Simulation summary

Within r²SCAN+rVV10 with HSE06 band edges, $\mathrm{C_{Sb}}$ in Ba$_3$Sr$_3$Sb$_2$N$_2$ (P6$_3$/mmc, #194) (site 2a at 0 0 0) is found to have a charge-state transition level (+1/0) referenced to the VBM of 0.43 eV, a charge-state transition level (+1/0) under the CBM of 0.91 eV, a charge-state transition level (0/-1) referenced to the VBM of 0.84 eV and a charge-state transition level (0/-1) under the CBM of 0.51 eV.
$\mathrm{N_{O}}$ in laurionite-type Pb(OH)I was studied in HSE06 hybrid DFT, where its charge-state transition level (+2/+1) referenced to the VBM equals 0.65 eV, its charge-state transition level (+2/+1) under the CBM equals 3.03 eV, its charge-state transition level (+1/-1) referenced to the VBM equals 0.93 eV and its charge-state transition level (+1/-1) under the CBM equals 2.75 eV.
$\mathrm{H_{i}}$ in MgHgZn$_2$Se$_4$ (I-42m, #121) was studied in r²SCAN+rVV10 with HSE06 band edges, where its charge-state transition level (+1/-1) referenced to the VBM equals 1.61 eV and its charge-state transition level (+1/-1) under the CBM equals 0.36 eV.
Within HSE06 hybrid DFT, $\mathrm{Na_{In}}$ in ZnInGaO$_4$ (R3m, #160) (remark: further charges may be stable) is found to have a charge-state transition level (0/-1) referenced to the VBM of 0.71 eV, a charge-state transition level (0/-1) under the CBM of 2.33 eV, a charge-state transition level (-1/-2) referenced to the VBM of 0.92 eV and a charge-state transition level (-1/-2) under the CBM of 2.12 eV.
$\mathrm{As_{Si}}$ in BaSi$_2$O$_5$ (C2/c, #15) (site 8f at 0.07 0.11 0.77) was studied in HSE06 hybrid DFT, where its charge-state transition level (+1/-1) referenced to the VBM equals 3.64 eV, its charge-state transition level (+1/-1) under the CBM equals 2.93 eV, its charge-state transition level (-1/-3) referenced to the VBM equals 6.24 eV and its charge-state transition level (-1/-3) under the CBM equals 0.33 eV.
$\mathrm{Al_{i}}$ in Al$_2$Ge$_2$O$_7$ (C2/c, #15) was studied in HSE06 hybrid DFT (remark: further charges may be stable), where its charge-state transition level (+3/+1) referenced to the VBM equals 3.49 eV, its charge-state transition level (+3/+1) under the CBM equals 2.13 eV, its charge-state transition level (+1/0) referenced to the VBM equals 5.52 eV and its charge-state transition level (+1/0) under the CBM equals 0.10 eV.
Sodium-site holmium in Na4MgTeO6 (No. 5) (crystallographic site 2b, atomic coordinates (0, 0.16, 0.5)) was studied in r²SCAN with HSE06 band edges (remark: further charges may be stable; 4f levels left out), where its charge-state transition level (+2/0) referenced to the VBM equals 3.44 eV and its charge-state transition level (+2/0) under the CBM equals 1.16 eV.
$\mathrm{V_{Po}}$ in GaPoBr (P2$_1$/c, #14) was studied in r²SCAN+rVV10 with HSE06 band edges (remark: further charges may be stable), where its charge-state transition level (+2/0) referenced to the VBM equals 0.62 eV, its charge-state transition level (+2/0) under the CBM equals 1.58 eV, its charge-state transition level (0/-2) referenced to the VBM equals 1.74 eV and its charge-state transition level (0/-2) under the CBM equals 0.46 eV.
A $\mathrm{Ga_{As}}$-$\mathrm{O_{As}}$ pair in zinc-blende GaAs was studied in HSE06 hybrid DFT, where its charge-state transition level (+1/0) referenced to the VBM equals 0.29 eV, its charge-state transition level (+1/0) under the CBM equals 1.06 eV, its charge-state transition level (0/-1) referenced to the VBM equals 0.49 eV and its charge-state transition level (0/-1) under the CBM equals 0.86 eV.
$\mathrm{Ta_{Mo}}$ in Cu$_2$MoO$_4$ (Fddd, #70) was studied in DD-RSH-CAM, where its charge-state transition level (0/-1) referenced to the VBM equals 2.01 eV and its charge-state transition level (0/-1) under the CBM equals 1.53 eV.
Within HSE06 hybrid DFT, Si on O's site in amorphous LaAlO3 (mean over sites) (remark: this method failed its lab check; a learned potential made the glass) is found to have a charge-state transition level (+2/-2) referenced to the VBM of 4.03 eV and a charge-state transition level (+2/-2) under the CBM of 1.24 eV.
$\mathrm{P_{Si}}$ in SiO$_2$ (I-42d, #122) was studied in r²SCAN with HSE06 band edges (remark: further charges may be stable), where its charge-state transition level (+1/-1) referenced to the VBM equals 6.29 eV and its charge-state transition level (+1/-1) under the CBM equals 1.42 eV.
$\mathrm{V_{Sm}}$ in Sm$_3$Au$_3$Bi$_4$ (I-43d, #220) was studied in r²SCAN+rVV10 with HSE06 band edges (remark: 4f levels left out), where its charge-state transition level (0/-1) referenced to the VBM equals 0.15 eV, its charge-state transition level (0/-1) under the CBM equals 0.62 eV, its charge-state transition level (-1/-3) referenced to the VBM equals 0.31 eV and its charge-state transition level (-1/-3) under the CBM equals 0.46 eV.
Within r²SCAN+rVV10 with HSE06 band edges, $\mathrm{N_{O}}$ in C$_{16}$H$_{13}$ClO$_2$S (P-1, #2) (site 2i at 0.16 0.33 0.49) (remark: further charges may be stable) is found to have a charge-state transition level (0/-1) referenced to the VBM of 1.50 eV and a charge-state transition level (0/-1) under the CBM of 1.98 eV.
$\mathrm{Ti_{V}}$ in V$_2$O$_5$ (C2/m, #12) was studied in r²SCAN+rVV10 with HSE06 band edges, where its charge-state transition level (+2/+1) referenced to the VBM equals 1.13 eV, its charge-state transition level (+1/-1) referenced to the VBM equals 1.45 eV and its charge-state transition level (+1/-1) under the CBM equals 1.69 eV.
Ce on Zn's site in Zn2SnSiAs4 (I-4) (site 2c at 0 0.5 0.25) was studied in r²SCAN with HSE06 band edges (remark: further charges may be stable), where its charge-state transition level (+1/-1) referenced to the VBM equals 1.22 eV and its charge-state transition level (+1/-1) under the CBM equals 0.14 eV.
$\mathrm{La_{Al}}$ in a-Al$_{40}$O$_{60}$ (at.%) (mean over sites) was studied in HSE06 hybrid DFT (remark: this method failed its lab check; a learned potential made the glass; often metastable; the carrier often lies away from the defect), where its charge-state transition level (0/-1) referenced to the VBM equals 5.59 eV and its charge-state transition level (0/-1) under the CBM equals -0.13 eV.
Within HSE06 hybrid DFT, $\mathrm{Sb_{Ge}}$ in K$_2$GeAs$_2$ (Ibam, #72) is found to have a charge-state transition level (+1/0) referenced to the VBM of 0.91 eV, a charge-state transition level (+1/0) under the CBM of 0.66 eV, a charge-state transition level (0/-1) referenced to the VBM of 1.39 eV and a charge-state transition level (0/-1) under the CBM of 0.19 eV.
Interstitial O in As2O5 (P212121) was studied in r²SCAN with HSE06 band edges (remark: further charges may be stable), where its charge-state transition level (0/-1) referenced to the VBM equals 3.00 eV and its charge-state transition level (0/-1) under the CBM equals 0.77 eV.
Interstitial S in Sc2SeS2 (Immm) was studied in r²SCAN with HSE06 band edges, where its charge-state transition level (0/-1) referenced to the VBM equals 1.96 eV and its charge-state transition level (0/-1) under the CBM equals 0.17 eV.
Interstitial H in BaAl2O(BO3)2 (R32) was studied in HSE06 hybrid DFT, where its charge-state transition level (+1/-1) referenced to the VBM equals 3.94 eV and its charge-state transition level (+1/-1) under the CBM equals 2.44 eV.
A La substitutional on Hg in SnHgCu2Te2Se2 (C2) was studied in r²SCAN+rVV10 with HSE06 band edges, where its charge-state transition level (+1/0) referenced to the VBM equals 0.37 eV and its charge-state transition level (+1/0) under the CBM equals 0.00 eV.
Within HSE06 hybrid DFT, $\mathrm{Ba_{Sn}}$ in Ba$_4$Sn$_3$O$_{10}$ (I4/mmm, #139) (site 2a at 0 0 0) (remark: further charges may be stable) is found to have a charge-state transition level (-1/-2) referenced to the VBM of 1.15 eV and a charge-state transition level (-1/-2) under the CBM of 1.98 eV.
S vacancy in Ag2Al2Se3S (C2) was studied in DD-RSH-CAM, where its charge-state transition level (+2/0) referenced to the VBM equals 1.25 eV, its charge-state transition level (+2/0) under the CBM equals 1.87 eV, its charge-state transition level (0/-1) referenced to the VBM equals 2.64 eV and its charge-state transition level (0/-1) under the CBM equals 0.49 eV.
Within r²SCAN with HSE06 band edges, Ge on As's site in BeGeAs2 (I-42d) is found to have a charge-state transition level (0/-1) referenced to the VBM of 0.24 eV and a charge-state transition level (0/-1) under the CBM of 1.06 eV.
Cl on O's site in C13H20N2O (P-1) was studied in HSE06 hybrid DFT, where its charge-state transition level (+1/0) referenced to the VBM equals 1.75 eV, its charge-state transition level (+1/0) under the CBM equals 3.54 eV, its charge-state transition level (0/-1) referenced to the VBM equals 3.40 eV and its charge-state transition level (0/-1) under the CBM equals 1.88 eV.
$\mathrm{Mg_{Ga}}$ in defect chalcopyrite ZnGa$_2$Te$_4$ (site 2c at 0 0.5 0.25) was studied in r²SCAN+rVV10 with HSE06 band edges, where its charge-state transition level (0/-1) referenced to the VBM equals 0.05 eV and its charge-state transition level (0/-1) under the CBM equals 1.76 eV.
Zn on Mg's site in zinc-blende MgSe (F-43m) was studied in r²SCAN+rVV10 with HSE06 band edges, where its charge-state transition level (+1/0) referenced to the VBM equals 0.19 eV and its charge-state transition level (+1/0) under the CBM equals 3.48 eV.
$\mathrm{Nb_{Ga}}$ in GaNbO$_4$ (C2/m, #12) was studied in DD-RSH-CAM, where its charge-state transition level (-1/-2) referenced to the VBM equals 6.13 eV.
Within r²SCAN+rVV10 with HSE06 band edges, $\mathrm{V_{Bi}}$ in Bi$_2$O$_2$(TeO$_3$) (Aem2, #39) (site 4c at 0.38 0.25 0.48) (remark: further charges may be stable) is found to have a charge-state transition level (+2/+1) referenced to the VBM of 0.27 eV, a charge-state transition level (+2/+1) under the CBM of 2.88 eV, a charge-state transition level (+1/-1) referenced to the VBM of 1.23 eV, a charge-state transition level (+1/-1) under the CBM of 1.92 eV, a charge-state transition level (-1/-3) referenced to the VBM of 1.28 eV and a charge-state transition level (-1/-3) under the CBM of 1.86 eV.
$\mathrm{C_{N}}$ in Zn$_2$GeSiN$_4$ (P2$_1$, #4) (site 2a at 0.44 0.87 0.39) was studied in r²SCAN with HSE06 band edges, where its charge-state transition level (+3/+1) referenced to the VBM equals 0.07 eV, its charge-state transition level (+3/+1) under the CBM equals 4.09 eV, its charge-state transition level (+1/0) referenced to the VBM equals 0.44 eV, its charge-state transition level (+1/0) under the CBM equals 3.71 eV, its charge-state transition level (0/-1) referenced to the VBM equals 1.80 eV and its charge-state transition level (0/-1) under the CBM equals 2.36 eV.
Within HSE06 hybrid DFT, O vacancy in amorphous TeO2 (mean over sites) (remark: this method failed its lab check; a learned potential made the glass) is found to have a charge-state transition level (-1/-2) referenced to the VBM of 2.10 eV, a charge-state transition level (-1/-2) under the CBM of 1.82 eV, a charge-state transition level (+2/0) referenced to the VBM of 2.02 eV, a charge-state transition level (+2/0) under the CBM of 1.90 eV, a charge-state transition level (0/-2) referenced to the VBM of 2.55 eV and a charge-state transition level (0/-2) under the CBM of 1.37 eV.